We ran PET-OMat-S (machine-learned potential) on K2Ni3Se4 (space group Fddd, orthorhombic) and found that its unit cell volume is 1730 Å³ and its number of atoms in the cell is 72.
We ran SevenNet-0+D3(BJ) (machine-learned potential) on Mo2SSe3 (space group C2/m) and found that its unit cell volume is 467.8 Å³ and its number of formula units Z is 4.
We ran DFT (r2SCAN) on PbBiO2F (space group C2/m, monoclinic) and found that its unit cell volume is 352.2 Å³ and its number of formula units Z is 4.
When SnGeSb4Te4S4 (space group Cm, monoclinic) is calculated with rev-vdW-DF2, the unit cell volume is 794.5 Å³, the number of formula units Z is 2 and the volume per atom is 28.38 Å³.